DFT results

monoclinic RbAlP in C2/m, No. 12, +1.6% uniaxial strain along [010]
functional: TASK
electron band mass: 0.57 m0

trigonal CaZn2As2 in P-3m1, No. 164, As interstitial (As_i)
functional: HSE
remark: further charges may be stable
double donor level (+1/+2) above Ev: 0.06 eV
double donor level (+1/+2) below Ec: 1.22 eV
transition level (-1/+1) above Ev: 0.28 eV
transition level (-1/+1) below Ec: 1.00 eV

trigonal Pb3SeTe2 in P-3m1, No. 164
functional: AM05
wavenumber of the lowest-lying optical phonon at the Brillouin zone centre (negative if imaginary): 39.12 cm⁻¹

amorphous Te46Ge35Se19
functional: r²SCAN+rVV10
remark: a learned potential made the glass
density ρ: 5.09 g/cm^3